Computed values

formula  space group  theory  result
La8Ag2Zn  No. 12  r2SCAN  electrons per atom (filled shells, La 5d) 2.4; band centre from the Fermi level (filled shells, La 5d) -1.12 eV; electrons per atom (filled shells, La 4f) 0.1; band centre from the Fermi level (filled shells, La 4f) -0.78 eV; electrons per atom (filled shells, Ag 4d) 9.7; band centre from the Fermi level (filled shells, Ag 4d) -5.17 eV
Zr3SnC  No. 63  r2SCAN  electrons per atom (filled shells, Zr 4d) 3.0; band centre from the Fermi level (filled shells, Zr 4d) -2.09 eV; electrons per atom (filled shells, Sn 5s) 1.3; band centre from the Fermi level (filled shells, Sn 5s) -7.99 eV; electrons per atom (filled shells, Sn 5p) 3.0; band centre from the Fermi level (filled shells, Sn 5p) -2.71 eV
Ca5Zn2Bi  No. 140  r2SCAN  electrons per atom (filled shells, Zn 3d) 10; band centre from the Fermi level (filled shells, Zn 3d) -7.23 eV; electrons per atom (filled shells, Bi 6s) 1.9; band centre from the Fermi level (filled shells, Bi 6s) -11.07 eV; electrons per atom (filled shells, Bi 6p) 4.9; band centre from the Fermi level (filled shells, Bi 6p) -2.59 eV
NiIr  No. 123  r2SCAN  electrons per atom (filled shells, Ni 3d) 8.7; band centre from the Fermi level (filled shells, Ni 3d) -2.27 eV; electrons per atom (filled shells, Ir 5d) 8.0; band centre from the Fermi level (filled shells, Ir 5d) -3.59 eV